DFT results

crystal & symmetry & system & theory & remark & result & experimental value \\
\hline
monoclinic Ir1 S1 Si1 & P2$_{1}$/c, No. 14 & - & r²SCAN & - & B/G ratio 1.65; compressional wave velocity 5.92 km/s; transverse speed of sound 3.42 km/s; mean sound velocity v$_{m}$ 3.80 km/s; Debye temperature 450 K; κ$_{ph}$,min 1.1 W/mK & - \\
Mg4In7Al & P-3m1 & - & r²SCAN & - & optical dielectric constant (real part, 633 nm) -37; imaginary part of the relative permittivity at 633 nm 26 & - \\
monoclinic Cu1 Ga1 O1 S1 & P2$_{1}$/c, No. 14 & H interstitial (H$_{i}$), in the growth limit that most favours this defect & r²SCAN with HSE06 band edges & - & formation energy in the +1 charge state with the Fermi level at the valence band maximum 1.24 eV; formation energy in the -1 charge state with the Fermi level at the valence band maximum 2.72 eV & - \\
orthorhombic O5 Si1 Zn2 & Imm2, No. 44 & T = 600 K & r²SCAN & - & wavenumber below which modes carry 50% of the heat in a polycrystal with 100 nm grains 55 1/cm; wavenumber below which modes carry 90% of the heat in a polycrystal with 100 nm grains 119 1/cm & - \\
CoPtSn2 & P-3m1 & - & PBEsol & - & magnetization M 0.00 μB/atom & - \\
amorphous C48Si24H17N11 at 2.018 g/cm³ & - & - & r²SCAN+rVV10 & a learned potential made the glass & P -2.4 GPa & - \\
InAlCl4 & Pnma & (001) surface, ending in Cl over Cl and 2 Cl, from the bulk band edges & HSE06 & - & surface electron affinity 2.81 eV & - \\
triclinic Cr1 F5 In2 & P$\bar{1}$, No. 2 & - & r²SCAN+U & - & stiffness matrix element C$_{24}$ -0.7 GPa; stiffness matrix element C$_{25}$ -0.8 GPa; stiffness matrix element C$_{26}$ -13.9 GPa; stiffness matrix element C$_{34}$ -1.8 GPa; stiffness matrix element C$_{35}$ 0.1 GPa; stiffness matrix element C$_{36}$ 3.1 GPa & - \\
cubic Au1 Pd6 Te1 & Fm$\bar{3}$m, No. 225 & - & r²SCAN & - & N(E$_{F}$) with SOC 0.85 per eV per atom & - \\
monoclinic P1 Sb3 Sn2 Zn2 & C2, No. 5 & T = 600 K & r²SCAN+rVV10 & - & wavenumber below which modes carry 50% of the heat in a polycrystal with 100 nm grains 45 1/cm; wavenumber below which modes carry 90% of the heat in a polycrystal with 100 nm grains 97 1/cm & - \\
monoclinic Ga3 In1 S1 Se2 Te1 & Pm, No. 6 & - & SG4 & doubtful: it includes the strain energy of another functional's geometry & enthalpy of formation -0.42 eV atom⁻¹ & - \\
Nb5GaSn2 & I4/mcm & dilute Ru solute & r²SCAN & it replaces Nb; with a chemical potential of -0.39 eV for the replaced atom & solution energy referenced to the solute's elemental chemical potential 0.10 eV & - \\
amorphous La2O3 & - & Se on O's site, mean over sites, Fermi level at the valence band's top, against trigonal Se and O2 molecules & r²SCAN & the same calculation in HSE06 failed its lab check; a learned potential made the glass & defect formation energy E$_{f}$ in the +2 charge state 0.39 eV; defect formation energy E$_{f}$ in the +1 charge state 1.85 eV; defect formation energy E$_{f}$ in the 0 charge state 2.46 eV; defect formation energy E$_{f}$ in the -1 charge state 5.81 eV & - \\
orthorhombic Dy1 Pd2 Si1 & Pnma, No. 62 & - & r²SCAN & - & worst-axis ρ$_{0λ}$ 49.1 ×10⁻¹⁶ Ω m² & - \\
TiSi2C3 & P3m1 & - & PBEsol & - & minimum optical phonon frequency ω$_{min}$ at the Γ point (imaginary modes negative) 54.91 1/cm & - \\
Fm$\bar{3}$m Cs$_{2}$TeCl$_{6}$ (111) covered by Fm$\bar{3}$m CeO$_{2}$ (111) & - & - & r²SCAN+rVV10 & - & work per unit area to separate the interface into two free surfaces 0.371 J/m^2; shortest interfacial contact distance 3.34 angstrom; interface dipole potential step ΔV 0.716 eV & - \\
orthorhombic Al2 Mg1 O4 & Cmcm, No. 63 & - & r²SCAN & - & highest polar longitudinal optical phonon frequency 872 1/cm & - \\
I$\bar{4}$2d CuBSe$_{2}$ (110) covered by P$\bar{3}$m1 CaMg$_{2}$N$_{2}$ (0001) & - & - & r²SCAN+rVV10 & - & work per unit area to separate the interface into two free surfaces 0.411 J/m^2; shortest interfacial contact distance 2.84 angstrom; interface dipole potential step ΔV -0.879 eV & - \\
tetragonal Au3 V1 & P4/nmm, No. 129 & - & HSE06 & - & D(E) averaged from about 0.2 eV below to about 0.2 eV above E$_{F}$ 0.485 states/eV per atom & - \\
BaGa2O3S & Imm2 & electrons & HSE06 + SOC & - & highest power factor normalised by the relaxation time at 300 K 2.4 ×10¹⁰ W/(m K² s); highest power factor normalised by the relaxation time at 600 K 6.6 ×10¹⁰ W/(m K² s); highest power factor normalised by the relaxation time at 900 K 12 ×10¹⁰ W/(m K² s) & - \\
monoclinic As1 Ga3 In1 N3 & Cm, No. 8 & biaxially strained by +1% in the (010) plane & r²SCAN & - & minimum optical phonon frequency ω$_{min}$ at the Γ point (imaginary modes negative) 76.23 1/cm & - \\
zinc-blende InP & F-43m & +5.4% shear strain between [001] and [110] & HSEsol & - & calculated minimum direct energy gap 1.220 eV; strain energy per atom 11.06 meV atom⁻¹; shearing stress (τ) 2.620 GPa & unstrained InP (F-43m): band gap = 1.35 eV (300 K) \\
monoclinic Pd3 Pt1 Sc1 & C2/m, No. 12 & - & r²SCAN & - & N(E$_{F}$) with SOC 0.54 per eV per atom & - \\
tetragonal Ru1 Ta3 & P4/mmm, No. 123 & - & r²SCAN & - & 5d-projected electron count per Ta site in the occupied bands 3.9; centre of gravity of the occupied Ta 5d states with respect to the Fermi energy -2.46 eV; 4d-projected electron count per Ru site in the occupied bands 7.3; centre of gravity of the occupied Ru 4d states with respect to the Fermi energy -3.25 eV & - \\